DFT results

| crystal | symmetry | method | mean atomic volume [Å^3/atom] |
|---|---|---|---|
| inverse spinel nickel(II) aluminate | Imma | r2SCAN+U+rVV10 | 9.2 |